{"formula": "cesium gallium selenide CsGaSe2", "sg": "C2/c", "xc": "DFT (r2SCAN)", "volume of the unit cell (16 atoms) [Å³]": 559.8, "volume per atom [Å³]": 34.98}
{"formula": "rubidium actinium bismuth sulfide Rb2AcBiS4", "sg": "P2/m", "xc": "DFT (r2SCAN)", "volume of the conventional unit cell [Å³]": 247.8, "number of atoms in the cell": 8}
{"formula": "cobalt indium oxide CoInO4", "sg": "P21/c", "xc": "MACE-MPA-0 (machine-learned potential)", "unit cell volume [Å³]": 137.3, "number of atoms in the cell": 12, "volume per atom [Å³]": 11.44}
{"formula": "erbium aluminium garnet", "sg": "Ia-3d", "xc": "r²SCANh", "unit cell volume (160 atoms) [Å³]": 1688}
{"formula": "η-Cu2In", "sg": "P63/mmc", "xc": "DFT (PBEsol)", "unit cell volume [Å³]": 87.19, "number of atoms in the cell": 6, "volume per atom [Å³]": 14.53}
{"formula": "strontium lead manganese oxide Sr3Pb2Mn5O15", "sg": "P4/mmm", "xc": "r²SCAN+U", "unit cell volume [Å³]": 277.2, "number of formula units Z": 1}
{"formula": "plumbous oxide", "sg": "Cmcm", "xc": "DFT (r2SCAN)", "unit cell volume [Å³]": 198.0, "number of formula units Z": 4, "volume per atom [Å³]": 24.75}
{"formula": "C19H14N4OS", "sg": "P-1", "xc": "r²SCAN+rVV10", "unit-cell volume (Z = 2) [Å³]": 768.3}